Computed values

MgCrBO4 in Pnma, orthorhombic | r²SCAN+U | electric field gradient Vzz at Mg 1.11 ×10²¹ V/m² | η of the EFG at Mg 0.24 | magnitude of the Mg quadrupole coupling constant 5.35 MHz | highest Mg NQR frequency 1.59 MHz | electric field gradient Vzz at Cr -3.33 ×10²¹ V/m² | η of the EFG at Cr 0.83
CsPrCdTe3 in Cmcm | HSE06+D3 (remark: 4f levels left out) | calculated lowest direct bandgap 2.12 eV | calculated energy gap including spin-orbit interaction 1.75 eV
CaTiTeO6 in P312 | r2SCAN | lowest q = 0 optical phonon frequency ν_opt (minus sign if imaginary) 113.8 1/cm | orientationally averaged electronic relative permittivity εr,∞ 3.913 | orientationally averaged refractive index in the long-wavelength limit 1.978 | double refraction (ne − no) -0.330
ScHf2Ni9 in R-3m, rhombohedral | PBEsol | formation energy -0.51 eV atom⁻¹